DFT results

compound & symmetry & method & remark & result & observed \\
\hline
orthorhombic Dy$_{4}$GaSbS$_{9}$ & Aea2, no. 41 & B3LYP & 4f levels left out & calculated E$_{g}$^dir 3.59 eV & band gap = 2.58 eV (orthorhombic) \\
tetragonal Zn$_{3}$CoFe$_{8}$O$_{16}$ & P-4m2, no. 115 & r2SCAN+U & - & m$_{h}$* (ab plane) 1.4 m0 & - \\